{"compound": "MgSc2SnO6", "space_group": "R3, No. 146", "method": "r2SCAN", "unit-cell volume (hexagonal axes) [Å³]": 344.7, "number of formula units Z": 3}
{"compound": "Pd3Hg2S2", "space_group": "R-3m", "method": "r2SCAN", "conventional cell volume (hexagonal axes) [Å³]": 406.6, "number of formula units Z": 3}